First-principles data

At the r2SCAN level, Ba3TiTa4O15 (Pc) shows a 5p orbital population per Ba atom (occupied states) of 5.9, a DOS-weighted average of E − E_VBM over occupied Ba 5p states of -10.65 eV, a 3d orbital population per Ti atom (occupied states) of 2.0, a DOS-weighted average of E − E_VBM over occupied Ti 3d states of -2.91 eV, a 5d orbital population per Ta atom (occupied states) of 2.3 and a DOS-weighted average of E − E_VBM over occupied Ta 5d states of -3.88 eV.
According to r2SCAN+rVV10, CaLaBr4 (C2/c, #15) has a visible transmittance T_vis at a film thickness of 10 nm of 82 %, an energy width ΔE of the hyperbolic window of 0.83 eV and an average interband ε₂ between 800 and 2500 nm of 0.76.
According to r2SCAN, MnNi3Al2 (P-3m1) has a formation energy from the elements of -0.6 eV atom⁻¹.
At the r2SCAN level, Sr2NiZn4Ga3 (P-4m2, #115) shows a free-carrier plasma energy without interband screening of 4.76 eV, a lowest unscreened intraband plasma energy over electric-field directions of 3.38 eV, an energy of the lowest plasmon mode of 12.10 eV, a plasmonic quality factor −ε_1/ε_2 at 633 nm of 0.25, a percentage of solar radiation absorbed by an opaque slab of 35 % and a visible transmittance T_vis at a film thickness of 10 nm of 26 %.